Calculated properties

Calculations on a missing Ge atom ($\mathrm{V_{Ge}}$) in ordered Sn$_{0.875}$Ge$_{0.125}$O$_2$ (Immm) with r2SCAN with HSE06 band edges yield a relaxation energy (electron capture at charge +1) of 0.60 eV, a mean phonon energy (electron capture at charge +1) of 65 meV and a lower bound on the Huang Rhys factor (electron capture at charge +1) of 9.3.
Calculations on V on Mg's site in Mg2NbN3 (C2/c) with r2SCAN with HSE06 band edges (remark: further charges may be stable) yield a relaxation energy (hole capture at charge +1) of 0.51 eV, a mean phonon energy (hole capture at charge +1) of 73 meV and a lower bound on the Huang Rhys factor (hole capture at charge +1) of 7.0.